Simulation summary

We ran MACE-MPA-0+D3(BJ) (machine-learned potential) on orthorhombic SiS2 [Ibam] (-2.4% biaxial strain in the (100) plane) and found that its E_strained − E_unstrained is 6.341 meV/atom and its ⟨σ∥⟩ (tension positive) is -1.750 GPa. We ran MACE-MPA-0 (machine-learned potential) on Y3Sc2GaN6 [P3m1] (-0.8% biaxial strain in the (11-20) plane) and found that its E_strained − E_unstrained is 1.835 meV/atom and its ⟨σ∥⟩ (tension positive) is -2.943 GPa. When Sr3HfRuO7 [I4mm] (+1.6% biaxial strain in the (001) plane, other dimensions held) is calculated with MACE-MPA-0 (machine-learned potential), the E_strained − E_unstrained is 6.707 meV/atom and the ⟨σ∥⟩ (tension positive) is 4.513 GPa. We ran PW91 on Au2S [Pn-3m] (-1% biaxial strain in the (001) plane) and found that its E_strained − E_unstrained is 0.357 meV/atom and its ⟨σ∥⟩ (tension positive) is -0.208 GPa. We ran PBEsol on 4H-Ag [P63/mmc] (-1.5% biaxial strain in the (0001) plane) (remark: doubtful) and found that its E_strained − E_unstrained is 5.716 meV/atom. We ran MACE-MPA-0 (machine-learned potential) on Cu [Fm-3m] (-1.6% biaxial strain in the (001) plane) and found that its E_strained − E_unstrained is 2.223 meV/atom and its ⟨σ∥⟩ (tension positive) is -1.977 GPa. We ran PET-MAD-S 1.6 (machine-learned potential) on GeO2 [I-4m2] (+2% biaxial strain in the (100) plane, other dimensions held) and found that its E_strained − E_unstrained is 2.689 meV/atom and its ⟨σ∥⟩ (tension positive) is 1.156 GPa. We ran PBE on CdTe (+2% biaxial strain in the (111) plane) and found that its E_strained − E_unstrained is 5.339 meV/atom and its ⟨σ∥⟩ (tension positive) is 1.250 GPa. We ran MACE-MPA-0 (machine-learned potential) on kotulskite (PdTe) (+1.5% biaxial strain in the (0001) plane) and found that its E_strained − E_unstrained is 3.478 meV/atom and its ⟨σ∥⟩ (tension positive) is 1.714 GPa. We ran PET-MAD-S 1.6 (machine-learned potential) on theta-TaN (+4.5% uniaxial strain along [0001]) and found that its E_strained − E_unstrained is 41.86 meV/atom and its applied uniaxial stress (σ > 0 for tension) is 26.30 GPa. When parascandolaite (KMgF3) (+1.6% biaxial strain in the (001) plane) is calculated with r2SCAN+rVV10, the E_strained − E_unstrained is 2.716 meV/atom and the ⟨σ∥⟩ (tension positive) is 2.673 GPa. When CaZn2Sb2 [P-3m1] (-1% biaxial strain in the (0001) plane) is calculated with SevenNet-l3i5 (machine-learned potential), the E_strained − E_unstrained is 1.174 meV/atom and the ⟨σ∥⟩ (tension positive) is -0.718 GPa.